First-principles data

PBEsol run on FeCrNb₂ (P4/mmm, No. 123) finished: total magnetic moment per formula unit = 0.27 μB
SCAN run on CsCoCl3 (P63/mmc) (remark: other calculations of this phase find no net moment) finished: total magnetic moment per formula unit = 3.01 μB
HSE06+D3 run on HgPb₂O₂Cl₂ (C2/m, No. 12) finished: total magnetic moment per formula unit = 0.00 μB
r2SCAN run on SrHBr (P4/nmm) finished: total magnetic moment per formula unit = 0.00 μB
r2SCAN run on orthorhombic lithium superoxide finished: total magnetic moment per formula unit = 0.00 μB
r2SCAN run on ZrMn2 (R-3m) finished: total magnetic moment per formula unit = 2.16 μB
PBEsol run on CuCoNiW (F-43m, No. 216) (remark: doubtful; another spin order may be lower) finished: total magnetic moment per formula unit = 0.98 μB
r2SCAN run on TiPb₂O₄ (P4₂/mbc, No. 135) finished: total magnetic moment per formula unit = 0.00 μB
r2SCAN+U run on MnZnNa₄O₆ (C2, No. 5) finished: total magnetic moment per formula unit = 5.00 μB
r2SCAN run on FeMoPBi (Pm, No. 6) (remark: another spin order may be lower) finished: total magnetic moment per formula unit = 2.09 μB
r2SCAN+rVV10 run on Co₂Ti₂ScSb₃ (Pmn2₁, No. 31) finished: total magnetic moment per formula unit = 0.00 μB
r2SCAN+rVV10 run on NbNa₂Se₃ (P-31m, No. 162) (remark: the magnetic order is undecided) finished: total magnetic moment per formula unit = 1.00 μB